Ag1 Mg1 Sc2 (space group P4/mmm, #123) | r2SCAN | optical reflectivity R at 450 nm 48 % | optical reflectivity R at 550 nm 53 % | optical reflectivity R at 633 nm 53 % | optical reflectivity R at 650 nm 53 %
magnesium indium selenide (space group P-42m, #111) | PBEsol | calculated direct band gap 1.059 eV
Br3 Li1 Sn1 (space group P21/m, #11), +3.38% shear, axes [100] and [010] | r2SCAN+D3(BJ)-ATM (remark: without LO-TO splitting) | ω_max(Γ) 345 cm-1
ordered Mg0.5Zn1.5Rh (space group P21/m, #11) | r2SCAN | ħω_p 4.20 eV | root-mean-square Fermi velocity 4.98 ×10⁵ m/s | λ × ρ_0 15.0 ×10⁻¹⁶ Ω m² | lowest plasma frequency ω_p 3.25 eV | maximum Drude plasma frequency 5.28 eV | resistivity–mean free path product along the best axis 10.7 ×10⁻¹⁶ Ω m²